DFT results

Within r2SCAN+U, ScIn2VO6 (space group R3, rhombohedral) (600 K) is found to have a phonon thermal conductivity in the a direction inside one 100 nm grain of 2.7 W m-1 K-1, a b-axis lattice thermal conductivity of a single 100 nm grain of 2.7 W m-1 K-1 and an intragrain lattice thermal conductivity along c for a grain size of 100 nm of 2.6 W m-1 K-1. Within r2SCAN+rVV10, Ba4SrS5 (space group Immm, orthorhombic) (300 K) is found to have a phonon thermal conductivity in the a direction inside one 100 nm grain of 3.0 W m-1 K-1, a b-axis lattice thermal conductivity of a single 100 nm grain of 2.9 W m-1 K-1 and an intragrain lattice thermal conductivity along c for a grain size of 100 nm of 2.1 W m-1 K-1. stannite-type Cu2FeGeS4 (600 K) was studied in r2SCAN meta-GGA, where its phonon thermal conductivity in the a direction inside one 100 nm grain equals 2.5 W m-1 K-1, its b-axis lattice thermal conductivity of a single 100 nm grain equals 2.5 W m-1 K-1 and its intragrain lattice thermal conductivity along c for a grain size of 100 nm equals 2.2 W m-1 K-1. NdZnPO (space group R-3m, rhombohedral) (300 K) was studied in r2SCAN meta-GGA, where its phonon thermal conductivity in the a direction inside one 100 nm grain equals 6.2 W m-1 K-1, its b-axis lattice thermal conductivity of a single 100 nm grain equals 6.2 W m-1 K-1 and its intragrain lattice thermal conductivity along c for a grain size of 100 nm equals 2.7 W m-1 K-1. rutile-type manganese(II) fluoride (300 K) was studied in r2SCAN+U, where its phonon thermal conductivity in the a direction inside one 100 nm grain equals 5.0 W m-1 K-1, its b-axis lattice thermal conductivity of a single 100 nm grain equals 5.0 W m-1 K-1 and its intragrain lattice thermal conductivity along c for a grain size of 100 nm equals 7.5 W m-1 K-1. BaBi6O4(PO4)4 (space group P-1, triclinic) (300 K) was studied in r2SCAN meta-GGA, where its phonon thermal conductivity in the a direction inside one 100 nm grain equals 0.92 W m-1 K-1, its b-axis lattice thermal conductivity of a single 100 nm grain equals 0.75 W m-1 K-1 and its intragrain lattice thermal conductivity along c for a grain size of 100 nm equals 0.80 W m-1 K-1. Within r2SCAN meta-GGA, Sr2SnSe3F2 (space group Pnma, orthorhombic) (300 K) is found to have a phonon thermal conductivity in the a direction inside one 100 nm grain of 1.0 W m-1 K-1, a b-axis lattice thermal conductivity of a single 100 nm grain of 0.68 W m-1 K-1 and an intragrain lattice thermal conductivity along c for a grain size of 100 nm of 0.82 W m-1 K-1. Within r2SCAN+U+rVV10, CaPbMnCl6 (space group P-31c) (at 300 K) is found to have a phonon thermal conductivity in the a direction inside one 100 nm grain of 0.78 W m-1 K-1, a b-axis lattice thermal conductivity of a single 100 nm grain of 0.78 W m-1 K-1 and an intragrain lattice thermal conductivity along c for a grain size of 100 nm of 0.76 W m-1 K-1.